DFT results

We ran band alignment in G0W0 (on r2SCAN's bands) on LaCO (11-1) [C2/m] and found that its surface IP (G0W0) is 6.69 eV and its surface G0W0 electron affinity is 1.57 eV.